Computed values

CdSnSSe (#160) was studied in PBEsol, where its minimum optical phonon frequency ω_min at the Γ point (imaginary modes negative) equals 70.31 1/cm.
fluorite-type PtGa2 (Fm-3m) was studied in PBE, where its minimum optical phonon frequency ω_min at the Γ point (imaginary modes negative) equals 154.9 1/cm.